First-principles data

According to GGA-PBEsol, CoPt2Fe (P4/mmm) has a unit-cell volume (4 atoms) of 52.70 Å³.
According to MS-B86bl, Sc4LiAg3 (P4/mmm) has a cell volume V (8 atoms) of 163.7 Å³.
According to r²SCAN+rVV10, CrB6O12 (R-3) has a volume of the conventional unit cell (hexagonal axes, 57 atoms) of 645.8 Å³ and a volume per atom of 11.33 Å³.
According to r²SCAN, CeAuSb2 (P4/nmm) has a cell volume V of 204.6 Å³ and a number of formula units Z of 2.
According to PET-OMat-S+D3(BJ) (machine-learned potential), WMoS4 (Pmmn) has a cell volume (12 atoms) of 210.9 Å³ and a volume per atom of 17.57 Å³.
According to PET-OMat-S (machine-learned potential), Ta2Ni2Sn (Cmmm) has a cell volume of 156.8 Å³ and a number of formula units Z of 2.
At the r²SCAN level, Mg6PbO8 (Fm-3m) shows a cell volume V of 636.1 Å³ and a number of formula units Z of 4.
According to rev-vdW-DF2, W3MoTe8 (Pmm2) has a volume of the conventional unit cell of 305.3 Å³, a number of formula units Z of 1 and a volume per atom of 25.44 Å³.
According to r²SCAN+D3(BJ)-ATM+SOC, Rh3Hg2Sb (P-3m1) has a unit cell volume (6 atoms) of 99.98 Å³ and a volume per atom of 16.66 Å³.
At the r²SCAN level, Ba2ScNbO6 (P4/mmm) shows a unit cell volume (Z = 1) of 140.7 Å³ and a volume per atom of 14.07 Å³.
At the r²SCAN+rVV10 level, YBrCl4 (P21/m) shows a volume of the unit cell of 305.8 Å³, a number of atoms in the cell of 12 and a volume per atom of 25.48 Å³.
At the r²SCAN+rVV10 level, MgTi2SnO6 (P-3) shows a unit cell volume (Z = 2) of 253.6 Å³.
According to r²SCAN+rVV10, Zn(IO3)(OH) (Cc) has a cell volume of 385.3 Å³ and a number of formula units Z of 4.
According to r²SCAN, famatinite-type Cu3AsSe4 has a unit cell volume of 342.5 Å³ and a number of atoms in the cell of 16.
At the r²SCAN level, V8C7 (Fm-3m) shows a conventional cell volume of 562.2 Å³, a number of atoms in the cell of 60 and a volume per atom of 9.370 Å³.
According to r²SCAN, HfTa3SiGe (C2) has a conventional cell volume (12 atoms) of 202.6 Å³.
At the DFT-LDA level, Mg2Pb3S3Se2 (R-3m) shows a unit-cell volume (hexagonal axes) of 683.8 Å³ and a number of atoms in the cell of 30.
At the GGA-PBEsol level, Pb4SOSeTe (P2/m) shows a unit cell volume (8 atoms) of 219.7 Å³.
At the HSE03 level, FeCo9Pd2 (P3m1) shows a cell volume (12 atoms) of 154.1 Å³ and a volume per atom of 12.84 Å³.
At the vdW-DF-cx level, Cs4ZnHgCl8 (Pm) shows a unit cell volume of 466.5 Å³, a number of formula units Z of 1 and a volume per atom of 33.32 Å³.
According to r²SCAN, TmYb2(BO3)2 (C2/m) has a volume of the conventional unit cell of 246.4 Å³ and a number of atoms in the cell of 22.
According to SevenNet-0 (machine-learned potential), Mo8Pd (I4/mmm) has a cell volume (18 atoms) of 284.6 Å³.
At the DFT-LDA level, MgZnTe2 (P-4m2) shows a unit-cell volume of 120.4 Å³ and a number of formula units Z of 1.
At the GGA-PBEsol level, aluminium nitride (AlN) shows a volume of the conventional unit cell (4 atoms) of 41.84 Å³.